Simulation summary

Au3SbS3 [R3c, #161], point defect V_Au
functional: r2SCAN with HSE06 band edges
charge-state transition level (0/-1) referenced to the VBM: 0.42 eV
charge-state transition level (0/-1) under the CBM: 1.59 eV

wurtzite ZnO, (Mg_Zn–Li_Zn) defect complex
functional: PBE0
charge-state transition level (0/-1) referenced to the VBM: 0.50 eV

MgPd3In3 [R-3m, #166]
functional: r²SCAN
absolute value of the nuclear quadrupole coupling constant of palladium: 36.9 MHz
highest pure quadrupole resonance frequency of palladium: 11.1 MHz
Vzz at the In nucleus: 13.4 ×10²¹ V/m²
In-site field-gradient asymmetry parameter: 0.44
absolute value of the nuclear quadrupole coupling constant of indium: 249 MHz
highest pure quadrupole resonance frequency of indium: 40.9 MHz

Ag2HgPbS2Te2 [Fmm2]
functional: r²SCAN
lowest zone-center optical phonon frequency (negative if imaginary): 21.19 cm-1